Formula & Space group & Functional & Remark & Net moment [μB per formula unit] \\
\hline
rhombohedral FeCr2SnO6 & R3, No. 146 & PBEsol+SOC & another spin order may be lower & 2.00 \\
orthorhombic CoPd2CuGe2 & Pmn21, No. 31 & r2SCAN & - & 0.00 \\
orthorhombic perovskite BaZrS3 & - & r²SCAN+rVV10 & - & 0.00 \\
trigonal PrIrI & P-3m1, No. 164 & r²SCAN+rVV10 & 4f moments left out & 0.00 \\
triclinic Na2CeCrF8 & P-1, No. 2 & r²SCAN+U & - & 4.00 \\
rhombohedral AgTmS2 & R-3m, No. 166 & PBEsol+SOC & another spin order may be lower & 1.62 \\
cubic CrMn2Pt & Fm-3m, No. 225 & rSCAN & doubtful: the run may have ended in a false, metastable or unconverged electronic or spin state; another spin order may be lower & 9.15 \\
D03 Fe3Si & - & LDA & - & 4.94 \\
monoclinic Ca3Ga2O6 & Pc, No. 7 & HSE06 & - & 0.00 \\
rhombohedral Y2MgGeO6 & R3, No. 146 & r2SCAN & - & 0.00 \\
orthorhombic CaPbV2O6 & Amm2, No. 38 & r2SCAN & - & 0.00 \\
monoclinic Ti2NbO5N & P21/c, No. 14 & r2SCAN & - & 0.00 \\
rhombohedral ZrMoTiTe6 & R3, No. 146 & BEEF-vdW & another spin order may be lower & 1.43 \\
CsSb2Se4 & P-1 & r2SCAN & - & 0.00 \\
Mn6OF11 & Amm2 & r²SCAN+U & - & 0.00 \\
NbV3Se8 & Imm2 & HSE06+D3(BJ) & another spin order may be lower & 4.00 \\
trigonal Cr4Si2O9F2 & P321, No. 150 & r²SCAN+U+rVV10 & - & 0.00 \\
cubic MgGe2Br6 & Pa-3, No. 205 & HSE06 & - & 0.00 \\
tetragonal LiYS2 & P4/mmm, No. 123 & HSE06 & - & 0.00 \\
GdGaO3 & R3c & r²SCANh & another spin order may be lower & 7.0 \\
alpha-Cr2O3 & - & PBE & - & 0.00 \\
cubic Zr3Pt2Al & Fd-3m, No. 227 & r2SCAN & the magnetic order is undecided & 1.36 \\
cubic MgCd3Te4 & P-43m, No. 215 & r²SCAN+rVV10 & - & 0.00 \\
BiW2Se3SBr2Cl & C2 & r2SCAN & - & 0.00 \\
monoclinic As2S3 & P21/c, No. 14 & HSE06+D3 & - & 0.00 \\
tetragonal HoOCl & P4/nmm, No. 129 & r²SCAN+rVV10 & 4f moments left out & 0.00 \\
rhombohedral Mg(BrO3)2 & R-3, No. 148 & r2SCAN & - & 0.00 \\
trigonal CaPbMgTe3 & P3m1, No. 156 & r2SCAN & - & 0.00 \\
monoclinic Zr3Ir6FeCo2 & C2/m, No. 12 & LDA (VWN) & not the ground state & 2.03 \\
orthorhombic FeAlSe3 & Cmc21, No. 36 & PBEsol & another spin order may be lower & 0.79 \\
monoclinic Fe2CoPt2Ni3 & C2/m, No. 12 & r2SCAN & another spin order may be lower & 11.31 \\
ThZr3Pt4 & Cm & r2SCAN & - & 0.00 \\